Calculated properties

caesium germanium iodide (space group R3m) / vdW-DF2 / formation energy per atom: -0.92 eV atom⁻¹
Nb12AuSn3 (space group Pmmm) / r2SCAN / formation energy per atom: -0.19 eV atom⁻¹
PtAg3 (space group P4/mmm) / PBEsol / formation energy per atom: 0.01 eV atom⁻¹
LaYAuSi3 (space group Fmmm) / r2SCAN / formation energy per atom: -0.87 eV atom⁻¹
RhSb (space group P2_13) / PET-OMat-S (machine-learned potential) / formation energy per atom: -0.25 eV atom⁻¹
Sr3Ag3Sn (space group C2/m) / r2SCAN / formation energy per atom: -0.37 eV atom⁻¹
ordered MgSn0.75Ge0.25As2 (space group P1) / AM05 (remark: doubtful: it includes the strain energy of another functional's geometry) / formation energy per atom: -0.25 eV atom⁻¹
rhombohedral dibismuth tritelluride (space group R-3m) / r2SCAN+rVV10 (remark: doubtful: it includes the strain energy of another functional's geometry) / formation energy per atom: -0.27 eV atom⁻¹; vs lab value: formation enthalpy -77.4 kJ/mol, or -0.16 eV/atom (298 K)
BaLaZn2Si2 (space group P-3m1) / r2SCAN / formation energy per atom: -0.60 eV atom⁻¹
Tl3Ce2BiS6 (space group C2/m) / r2SCAN+rVV10 / formation energy per atom: -1.29 eV atom⁻¹
MgScCu2 (space group P6_3/mmc) / LDA / formation energy per atom: -0.21 eV atom⁻¹
Na2AlRh2O6 (space group C2/m) / r2SCAN / formation energy per atom: -1.77 eV atom⁻¹